r2SCAN predicts that Ni2AgIn2 [#127] has a field gradient Vzz (Ni) of -1.27 ×10²¹ V/m², a field gradient's asymmetry (Ni) of 0.97, a quadrupole coupling size (Ni) of 4.97 MHz, a highest NQR line (Ni) of 2.84 MHz, a field gradient Vzz (Ag) of 6.72 ×10²¹ V/m² and a field gradient's asymmetry (Ag) of 0.00.
r2SCAN gives CaCrO4 (calcium chromate) [#141] (absolute temperature 600 K) a median free path (heat carriers) of 8.5 nm, a median speed (heat carriers) of 3.3 km/s and a median lifetime (heat carriers) of 2.3 ps.
r2SCAN+rVV10 gives Ag2InSe2S [#9] a resistivity times mean free path along worst axis of 40.5 ×10⁻¹⁶ Ω m².
r2SCAN+U shifted to the HSE06 gap predicts that NaBaUCl6 [#163] has a refractive index at long wavelengths of 1.68, an electronic permittivity of 2.81, a refractive index at 589 nm of 1.71, a birefringence at long wavelengths of 0.010, a birefringence at 589 nm of 0.010 and a Abbe number of 24.
r2SCAN gives NaMnO4 (sodium permanganate) [#14] an elastic constant (C46) of -6.7 GPa.
r2SCAN gives Ag substituting for Ge in ZrGeO4 [I41/a] (1 in 4) a net spin moment of the cell of 1 μB and a largest spin moment on one atom of 0.286 μB.
r2SCAN+rVV10 gives C10H4Cl2N4S4 [#14] an energy of formation of 0.12 eV per atom.
PET-OMAD-S (machine-learned potential) gives MgLaScIn [#216] a lowest optical phonon at the zone centre (negative if imaginary) of 124.3 cm⁻¹.